Compound & Space group & Functional & Result \\
\hline
rhombohedral FeCoPtNi & R3m, #160 & r2SCAN & volume of the conventional unit cell (hexagonal axes, Z = 3) 150.0 Å³ \\
monoclinic Be$_{2}$F$_{3}$I & Cm, #8 & optB88-vdW+U & unit-cell volume 224.3 Å³; number of atoms in the cell 12 \\
monoclinic SnAs$_{2}$ & C2/m, #12 & r2SCAN & conventional cell volume 324.7 Å³; number of atoms in the cell 12 \\
orthorhombic TiTaO$_{4}$ & Cmmm, #65 & r2SCAN & cell volume 134.8 Å³; number of formula units Z 2 \\
monoclinic MnFe$_{2}$Ni$_{3}$P$_{2}$ & C2, #5 & PBE & conventional cell volume (Z = 4) 357.8 Å³ \\
cubic MgZn$_{3}$Se$_{4}$ & P$\bar{4}$3m, #215 & r2SCAN & volume of the conventional unit cell 188.9 Å³; number of formula units Z 1; volume per atom 23.61 Å³ \\
trigonal Eu$_{2}$O$_{2}$Te & P$\bar{3}$m1, #164 & MACE-MPA-0 (machine-learned potential) & unit cell volume 107.8 Å³; number of atoms in the cell 5 \\
monoclinic KTlAg$_{6}$Se$_{4}$ & Cm, #8 & MACE-MPA-0 (machine-learned potential) & unit cell volume 601.4 Å³; number of atoms in the cell 24 \\
trigonal Au$_{2}$InSn$_{2}$Si$_{3}$ & P$\bar{3}$m1, #164 & r2SCAN & unit cell volume 367.5 Å³; number of atoms in the cell 16; volume per atom 22.97 Å³ \\
TlSbSeS & P-1 & r2SCAN+rVV10 & unit cell volume (Z = 2) 225.8 Å³ \\
Au2CuInSn4 & Pmn21 & PET-MAD-S 1.6 (machine-learned potential) & conventional cell volume 371.7 Å³; number of atoms in the cell 16; volume per atom 23.23 Å³ \\
BaCa3Cu & Pm-3m & r2SCAN & unit-cell volume (Z = 1) 199.8 Å³ \\
tetragonal TiBiH & P4/nmm, #129 & r2SCAN+D4 & cell volume (Z = 2) 101.8 Å³ \\
orthorhombic ScGeSbTe$_{4}$ & F222, #22 & PBE & unit cell volume (28 atoms) 868.0 Å³ \\
hexagonal Nb$_{4}$AlSiN$_{2}$ & P$\bar{6}$m2, #187 & PBEsol & unit cell volume (Z = 1) 107.9 Å³ \\
geversite (PtSb$_{2}$) & - & PBE & cell volume V 280.2 Å³; number of atoms in the cell 12; volume per atom 23.35 Å³ \\
orthorhombic Li$_{6}$Nb$_{4}$Mn$_{5}$H$_{30}$ & Imm2, #44 & r2SCAN & volume of the conventional unit cell (Z = 2) 595.8 Å³ \\
α-Sr$_{2}$VO$_{4}$ & - & r2SCAN & unit-cell volume 183.8 Å³; number of formula units Z 2 \\
W2Ir3Co3 & P-6m2 & r2SCAN & volume of the conventional unit cell (Z = 1) 106.7 Å³; volume per atom 13.34 Å³ \\
niggliite (PtSn) & - & PBE & conventional cell volume 83.54 Å³; number of formula units Z 2 \\
trigonal GaAlNP & P3m1, #156 & LDA & cell volume V 60.83 Å³; number of formula units Z 1; volume per atom 15.21 Å³ \\
trigonal Sn$_{2}$Si & P3m1, #156 & GFN1-xTB (tight binding) & volume of the conventional unit cell 177.6 Å³; number of atoms in the cell 6; volume per atom 29.60 Å³ \\
tetragonal ZnTl$_{2}$Cl$_{2}$ & I4/mmm, #139 & r2SCAN & volume of the conventional unit cell 365.6 Å³; number of atoms in the cell 10 \\
tetragonal NbNi$_{2}$ & I4/mmm, #139 & MACE-MPA-0 (machine-learned potential) & unit cell volume (6 atoms) 80.68 Å³ \\
hexagonal K$_{3}$Cl$_{2}$I & P$\bar{6}$m2, #187 & MACE-MPA-0 (machine-learned potential) & unit cell volume (Z = 1) 220.3 Å³; volume per atom 36.72 Å³ \\
rhombohedral Pb$_{2}$Hg$_{2}$S$_{3}$Te & R3m, #160 & HSE06 & cell volume V (hexagonal axes) 782.3 Å³; number of formula units Z 3 \\
triclinic Al3LuCaO7 & P-1 & HSE06 & unit-cell volume (24 atoms) 342.7 Å³; volume per atom 14.28 Å³ \\
cubic Ba$_{2}$CdTeO$_{6}$ & Fm$\bar{3}$m, #225 & r2SCAN & volume of the unit cell (Z = 4) 587.8 Å³ \\
monoclinic Zn$_{3}$CdHg$_{6}$S$_{2}$Te$_{8}$ & Cm, #8 & Stillinger-Weber (force field) & volume of the unit cell (40 atoms) 1200 Å³ \\
orthorhombic Ta$_{2}$WMn & Pmma, #51 & PBEsol & unit cell volume (Z = 2) 122.3 Å³ \\
Ag2Sc2HfS6 & P-31m & r2SCAN & conventional cell volume (Z = 1) 225.5 Å³ \\
hexagonal ZrPtAl & P6$_{3}$/mmc, #194 & HSE06 & unit cell volume (Z = 2) 102.8 Å³ \\